Simulation summary

| Compound | Symmetry | Functional | Result |
|---|---|---|---|
| orthorhombic bismuth zinc titanate (Bi2ZnTiO6) | Amm2 | r²SCAN | enthalpy of formation -1.94 eV atom⁻¹ |
| tetragonal Nb5W4Rh | P4/mmm | r²SCAN | hyperbolic bandwidth 0.00 eV; mean ε2 over 800–2500 nm (interband only, no Drude term) 68 |